{"formula": "Sb2AsPO8", "sg": "C2, No. 5", "xc": "PBE0@PBE", "calculated band gap [eV]": 5.4}
{"formula": "CaCu2Ge2", "sg": "I4/mmm", "xc": "r2SCAN", "spin polarisation of the current, negative for the minority spin [%]": 0.0}
{"formula": "Ba2PdH6", "sg": "C2/m", "xc": "r2SCAN+rVV10", "density [g/cm³]": 4.75, "energy above competing phases [meV/atom]": 51, "cohesive energy [eV/atom]": 3.08}
{"formula": "Fe3Co4Ge", "sg": "Im-3m, No. 229", "xc": "r2SCAN", "volume [Å³ per atom]": 12}
{"formula": "NiCu2Pt", "sg": "F-43m, No. 216", "xc": "PBEsol", "formation energy [eV per atom]": 0.0}
{"formula": "CuSbPCl", "sg": "P3m1, No. 156", "case": "two-dimensional crystal, 4L", "xc": "LDA", "cleavage energy [J/m²]": 0.6}
{"formula": "2H-molybdenum ditelluride", "sg": "P6_3/mmc, No. 194", "xc": "r2SCAN+D4", "density [g/cm³]": 6.85, "energy above competing phases [meV/atom]": 28, "expt.": "density = 7.7 g/cm³"}
{"formula": "TiWRuC", "sg": "P-6m2", "xc": "PBEsol", "remark": "without LO-TO splitting", "highest zone-center phonon [cm⁻¹]": 684}
{"formula": "MgTiN2", "sg": "P-6m2", "xc": "r2SCAN+rVV10", "formation energy [eV per atom]": -1.4}
{"formula": "cubic Zr2C", "sg": "Fd-3m", "xc": "r2SCAN", "magnetic moment [μB per atom]": 0.0}
{"formula": "Pb2ZnF6", "sg": "I4/mmm", "xc": "HSE06", "magnetic moment [μB per atom]": 0.0}
{"formula": "CsCl-type LiAg", "case": "biaxially strained by +2% in the (110) plane, cell otherwise fixed", "xc": "PET-OMat-S (machine-learned potential)", "remark": "without LO-TO splitting", "highest zone-center phonon [cm⁻¹]": 298}
{"formula": "Nb4Al2CN", "sg": "P-3m1, No. 164", "xc": "PBEsol", "phonon-limited resistivity at 300 K [μΩ cm]": 30}
{"formula": "Li2RhAs", "sg": "F-43m, No. 216", "xc": "linear response in PBEsol", "electron-phonon coupling λ": 1.15}
{"formula": "BiSbSe3", "case": "sheet", "xc": "HSE06", "calculated smallest direct gap [eV]": 1.501}
{"formula": "SrCuGe3", "sg": "I4mm, No. 107", "xc": "PBEsol", "phonon-limited resistivity at 300 K [μΩ cm]": 16}
{"formula": "Li5Hg2Bi5", "sg": "P4mm", "xc": "r2SCAN+rVV10", "density [g/cm³]": 8.93, "energy above competing phases [meV/atom]": 47, "cohesive energy [eV/atom]": 2.16, "states at Fermi level [per eV per atom]": 0.32}
{"formula": "Mn5Se4S", "sg": "R-3m", "xc": "HSE06", "calculated band gap [eV]": 2.4}
{"formula": "silver pertechnetate (AgTcO4)", "sg": "I-42m, No. 121", "xc": "r2SCAN+rVV10", "magnetic moment [μB per atom]": 0.0}
{"formula": "BaAg2Bi2", "sg": "P2_1/m, No. 11", "xc": "r2SCAN+rVV10", "share of sunlight that a flat surface absorbs [%]": 50, "plasmonic quality −ε1/ε2 at 350 nm": 0.20, "ratio of the second-greatest to the greatest of the three principal plasma energies": 0.99}
{"formula": "Li3Cu2Ga5Se10", "sg": "C222, No. 21", "xc": "HSE06", "calculated least direct gap [eV]": 2.18}
{"formula": "LaMnCo4", "sg": "Cmmm, No. 65", "xc": "r2SCAN", "volume [Å³ per atom]": 15}
{"formula": "Si2N2O", "sg": "Cmc21", "xc": "LDA", "calculated smallest direct gap [eV]": 4.879}
{"formula": "Pb2Si", "sg": "Fm-3m", "xc": "PBEsol", "elastic constant C44 [GPa]": 3.81, "Poisson's ratio (Hill average)": 0.435, "longitudinal speed of sound in a polycrystal [km/s]": 2.542, "transverse speed of sound in a polycrystal [km/s]": 0.859, "elastic Debye temperature [K]": 95.31}